r2SCAN run on LaScZnGa in F-43m finished: unscreened Drude plasma energy = 3.56 eV, position of the lowest plasmon resonance = 12.89 eV, negative of the ratio of the real to the imaginary part of the permittivity at 633 nm = 0.11, solar absorptance of an opaque sample = 44 %, daylight transmittance of a 10 nm film = 23 %, avg. Im ε_inter for λ from 800 to 2500 nm = 29
DD-RSH-CAM with spin-orbit coupling run on ilmenite-type ZnGeO3 in R-3 finished: computed bandgap energy = 5.83 eV
r2SCAN+rVV10 shifted to the HSE06 gap run on Rb4CeAc3S8 in R-3m finished: long-wavelength limit of the optical refractive index n_∞ = 1.93, high-frequency relative permittivity = 3.73, RI at 589 nm = 1.97, optical anisotropy Δn in the long-wavelength limit = 0.072, birefringence at 589 nm = 0.081, V_d = 31
r2SCAN+rVV10 run on Ba3Al2As4 (0 0 1) surface in Pnma, Ba termination above As, from the bulk band edges finished: surface ionization potential (IP) = 3.01 eV